DFT results

With r2SCAN meta-GGA, we obtain for Ba2Au4Ge3Si (P-4m2) an E above hull of 43 meV per atom, a cohesive energy of 3.91 eV atom⁻¹, a DOS(EF) of 0.41 per eV per atom, a bare linear specific-heat coefficient γb of 9.6 mJ/(mol K²), a crystallographic density Dx of 9.69 g/cc and a ΔHf (incl. SOC) of -0.525 eV atom⁻¹.
Calculations on orthorhombic Co1 Ir2 (Immm) with r2SCAN meta-GGA yield an E above hull of 47 meV per atom, a cohesive energy of 6.28 eV atom⁻¹, a DOS(EF) of 1.11 per eV per atom, a bare linear specific-heat coefficient γb of 7.86 mJ/(mol K²), a crystallographic density Dx of 18.64 g/cc and a ΔHf (incl. SOC) of 0.035 eV atom⁻¹.
With r2SCAN meta-GGA, we obtain for Y2AuO2 (I4/mmm) an E above hull of 49 meV per atom, a cohesive energy of 6.31 eV atom⁻¹, a DOS(EF) of 0.17 per eV per atom, a bare linear specific-heat coefficient γb of 2.05 mJ/(mol K²), a crystallographic density Dx of 7.60 g/cc and a ΔHf (incl. SOC) of -2.837 eV atom⁻¹.
Calculations on tetragonal Ga1 Mg1 Pt2 (I4/mmm) with r2SCAN meta-GGA yield an E above hull of 20 meV per atom, a cohesive energy of 4.78 eV atom⁻¹, a DOS(EF) of 0.20 per eV per atom, a bare linear specific-heat coefficient γb of 1.84 mJ/(mol K²), a crystallographic density Dx of 13.46 g/cc and a ΔHf (incl. SOC) of -0.766 eV atom⁻¹.
Calculations on orthorhombic Co1 Pt6 Zn5 (Immm) with r2SCAN meta-GGA yield an E above hull of 15 meV per atom, a cohesive energy of 4.38 eV atom⁻¹, a DOS(EF) of 0.29 per eV per atom, a bare linear specific-heat coefficient γb of 8.2 mJ/(mol K²), a crystallographic density Dx of 15.3 g/cc and a ΔHf (incl. SOC) of -0.505 eV atom⁻¹.
Calculations on tetragonal Cu3 Mg2 Sc1 (P4/mmm) with r2SCAN meta-GGA yield an E above hull of 59 meV per atom, a cohesive energy of 3.31 eV atom⁻¹, a DOS(EF) of 0.43 per eV per atom, a bare linear specific-heat coefficient γb of 6.12 mJ/(mol K²) and a crystallographic density Dx of 4.96 g/cc.
Calculations on triclinic Ca3 Ir2 La1 Mn2 O12 (P1) with r2SCAN+U yield an E above hull of 45 meV per atom, a DOS(EF) of 0.26 per eV per atom, a bare linear specific-heat coefficient γb of 12.4 mJ/(mol K²), a crystallographic density Dx of 6.74 g/cc and a ΔHf (incl. SOC) of -2.364 eV atom⁻¹.
With r2SCAN meta-GGA, we obtain for Ni3RhS6 (R3) an E above hull of 76 meV per atom, a cohesive energy of 4.15 eV atom⁻¹, a DOS(EF) of 0.24 per eV per atom, a bare linear specific-heat coefficient γb of 5.8 mJ/(mol K²) and a crystallographic density Dx of 5.08 g/cc.
Calculations on rhombohedral Ir2 Ni1 Sc4 Zn1 (R-3m) with r2SCAN meta-GGA yield an E above hull of 5 meV per atom, a cohesive energy of 5.36 eV atom⁻¹, a DOS(EF) of 0.59 per eV per atom, a bare linear specific-heat coefficient γb of 11.04 mJ/(mol K²), a crystallographic density Dx of 8.53 g/cc and a ΔHf (incl. SOC) of -0.796 eV atom⁻¹.
With r2SCAN meta-GGA, we obtain for Heusler Ni2TiGa an E above hull of 0.0 meV per atom, a cohesive energy of 4.76 eV atom⁻¹, a DOS(EF) of 0.84 per eV per atom, a bare linear specific-heat coefficient γb of 7.88 mJ/(mol K²) and a crystallographic density Dx of 7.87 g/cc.
With r2SCAN meta-GGA, we obtain for tetragonal Eu1 In1 N1 (P4/nmm) an E above hull of 0.0 meV per atom, a cohesive energy of 3.91 eV atom⁻¹, a DOS(EF) of 0.78 per eV per atom, a bare linear specific-heat coefficient γb of 5.49 mJ/(mol K²) and a crystallographic density Dx of 8.09 g/cc.
Calculations on triclinic Au5 Ge1 In2 (P1) with r2SCAN meta-GGA yield an E above hull of 67 meV per atom, a cohesive energy of 3.30 eV atom⁻¹, a DOS(EF) of 0.31 per eV per atom, a bare linear specific-heat coefficient γb of 5.76 mJ/(mol K²), a crystallographic density Dx of 13.53 g/cc and a ΔHf (incl. SOC) of -0.077 eV atom⁻¹.
Calculations on monoclinic Ta5 Ti1 (P21/m) with r2SCAN meta-GGA yield an E above hull of 44 meV per atom, a cohesive energy of 7.37 eV atom⁻¹, a DOS(EF) of 1.41 per eV per atom, a bare linear specific-heat coefficient γb of 19.86 mJ/(mol K²), a crystallographic density Dx of 14.75 g/cc and a ΔHf (incl. SOC) of 0.033 eV atom⁻¹.
Calculations on rhombohedral C3 N1 S4 Y8 (R-3m) with r2SCAN meta-GGA yield an E above hull of 0.0 meV per atom, a cohesive energy of 6.23 eV atom⁻¹, a DOS(EF) of 0.14 per eV per atom, a bare linear specific-heat coefficient γb of 5.1 mJ/(mol K²) and a crystallographic density Dx of 4.95 g/cc.
With r2SCAN meta-GGA, we obtain for monoclinic Cu1 Ga1 Mg4 (C2/c) an E above hull of 46 meV per atom, a cohesive energy of 2.35 eV atom⁻¹, a DOS(EF) of 0.35 per eV per atom, a bare linear specific-heat coefficient γb of 4.98 mJ/(mol K²) and a crystallographic density Dx of 3.31 g/cc.
Calculations on monoclinic Ag8 Au1 Pt2 (C2/m) with r2SCAN meta-GGA yield an E above hull of 24 meV per atom, a cohesive energy of 3.46 eV atom⁻¹, a DOS(EF) of 0.30 per eV per atom, a bare linear specific-heat coefficient γb of 7.8 mJ/(mol K²), a crystallographic density Dx of 13 g/cc and a ΔHf (incl. SOC) of -0.019 eV atom⁻¹.
Calculations on tetragonal Ca1 P2 Pd4 Sn1 (P4/mmm) with r2SCAN meta-GGA yield an E above hull of 36 meV per atom, a cohesive energy of 4.31 eV atom⁻¹, a DOS(EF) of 0.38 per eV per atom, a bare linear specific-heat coefficient γb of 7.28 mJ/(mol K²), a crystallographic density Dx of 7.59 g/cc and a ΔHf (incl. SOC) of -0.739 eV atom⁻¹.
Calculations on monoclinic Au2 La6 N1 S1 (P21/c) with r2SCAN+rVV10 yield an E above hull of 36 meV per atom, a cohesive energy of 5.25 eV atom⁻¹, a DOS(EF) of 0.78 per eV per atom, a bare linear specific-heat coefficient γb of 18.4 mJ/(mol K²), a crystallographic density Dx of 7.63 g/cc and a ΔHf (incl. SOC) of -1.177 eV atom⁻¹.
With r2SCAN meta-GGA, we obtain for tetragonal Ag2 Eu3 (P4/mbm) an E above hull of 2 meV per atom, a cohesive energy of 2.71 eV atom⁻¹, a DOS(EF) of 0.84 per eV per atom, a bare linear specific-heat coefficient γb of 9.85 mJ/(mol K²) and a crystallographic density Dx of 7.26 g/cc.
With r2SCAN+U, we obtain for CaNiTi(PO4)3 (R3c) an E above hull of 64 meV per atom, a DOS(EF) of 0.08 per eV per atom, a bare linear specific-heat coefficient γb of 3.2 mJ/(mol K²) and a crystallographic density Dx of 3.15 g/cc.
Calculations on trigonal As1 Bi1 Hg1 (P3m1) with r2SCAN+rVV10 yield an E above hull of 84 meV per atom, a cohesive energy of 2.06 eV atom⁻¹, a DOS(EF) of 0.27 per eV per atom, a bare linear specific-heat coefficient γb of 1.89 mJ/(mol K²), a crystallographic density Dx of 9.79 g/cc and a ΔHf (incl. SOC) of 0.086 eV atom⁻¹.
With r2SCAN meta-GGA, we obtain for tetragonal Bi1 In2 La5 (I4/mcm) an E above hull of 22 meV per atom, a cohesive energy of 4.02 eV atom⁻¹, a DOS(EF) of 0.88 per eV per atom, a bare linear specific-heat coefficient γb of 16.56 mJ/(mol K²), a crystallographic density Dx of 6.99 g/cc and a ΔHf (incl. SOC) of -0.675 eV atom⁻¹.
Calculations on trigonal As3 Gd1 Y2 (P-3m1) with r2SCAN meta-GGA yield an E above hull of 0.0 meV per atom, a cohesive energy of 5.27 eV atom⁻¹, a DOS(EF) of 0.07 per eV per atom, a bare linear specific-heat coefficient γb of 1.02 mJ/(mol K²) and a crystallographic density Dx of 6.21 g/cc.
With r2SCAN meta-GGA, we obtain for rhombohedral Al1 C1 Ta2 (R3m) an E above hull of 17 meV per atom, a cohesive energy of 7.36 eV atom⁻¹, a DOS(EF) of 0.31 per eV per atom, a bare linear specific-heat coefficient γb of 2.92 mJ/(mol K²), a crystallographic density Dx of 11.65 g/cc and a ΔHf (incl. SOC) of -0.586 eV atom⁻¹. In the lab, Al1 C1 Ta2 (211 MAX phase, P63/mmc) shows a Sommerfeld coefficient of 7.08 mJ/(mol K²) (low-temperature heat capacity). In the lab, Al1 C1 Ta2 (P63/mmc) shows a density of 11.82 g/cm³.
With r2SCAN meta-GGA, we obtain for CaRh2As2 (P4/nmm) an E above hull of 41 meV per atom, a cohesive energy of 4.58 eV atom⁻¹, a DOS(EF) of 0.52 per eV per atom, a bare linear specific-heat coefficient γb of 6.10 mJ/(mol K²) and a crystallographic density Dx of 7.34 g/cc.
Calculations on monoclinic Cu1 La3 Rh1 (P21/c) with r2SCAN meta-GGA yield an E above hull of 34 meV per atom, a cohesive energy of 4.63 eV atom⁻¹, a DOS(EF) of 0.82 per eV per atom, a bare linear specific-heat coefficient γb of 9.70 mJ/(mol K²) and a crystallographic density Dx of 6.93 g/cc.
With r2SCAN meta-GGA, we obtain for hexagonal C2 Ga1 Nb4 Sn1 (P-6m2) an E above hull of 9 meV per atom, a cohesive energy of 6.42 eV atom⁻¹, a DOS(EF) of 0.45 per eV per atom, a bare linear specific-heat coefficient γb of 8.40 mJ/(mol K²), a crystallographic density Dx of 8.00 g/cc and a ΔHf (incl. SOC) of -0.537 eV atom⁻¹.
With r2SCAN meta-GGA, we obtain for cubic Bi1 Nb6 Sn1 (Pm-3) an E above hull of 0.0 meV per atom, a cohesive energy of 5.66 eV atom⁻¹, a DOS(EF) of 1.15 per eV per atom, a bare linear specific-heat coefficient γb of 21.60 mJ/(mol K²), a crystallographic density Dx of 9.70 g/cc and a ΔHf (incl. SOC) of -0.121 eV atom⁻¹.
Calculations on NiCuSb (F-43m) with r2SCAN meta-GGA yield an E above hull of 75 meV per atom, a cohesive energy of 3.79 eV atom⁻¹, a DOS(EF) of 0.48 per eV per atom, a bare linear specific-heat coefficient γb of 3.36 mJ/(mol K²), a crystallographic density Dx of 8.40 g/cc and a ΔHf (incl. SOC) of -0.091 eV atom⁻¹.
Calculations on orthorhombic Co1 Cu1 Pt14 (Amm2) with r2SCAN meta-GGA yield an E above hull of 54 meV per atom, a cohesive energy of 5.54 eV atom⁻¹, a DOS(EF) of 1.30 per eV per atom, a bare linear specific-heat coefficient γb of 49.0 mJ/(mol K²), a crystallographic density Dx of 19.81 g/cc and a ΔHf (incl. SOC) of -0.025 eV atom⁻¹.
With r2SCAN meta-GGA, we obtain for orthorhombic B4 Cr3 Mo3 (Amm2) an E above hull of 32 meV per atom, a cohesive energy of 5.59 eV atom⁻¹, a DOS(EF) of 0.50 per eV per atom, a bare linear specific-heat coefficient γb of 11.7 mJ/(mol K²) and a crystallographic density Dx of 7.90 g/cc.
With r2SCAN meta-GGA, we obtain for YMgAgGa (F-43m) an E above hull of 50 meV per atom, a cohesive energy of 3.32 eV atom⁻¹, a DOS(EF) of 0.32 per eV per atom, a bare linear specific-heat coefficient γb of 2.96 mJ/(mol K²) and a crystallographic density Dx of 5.87 g/cc.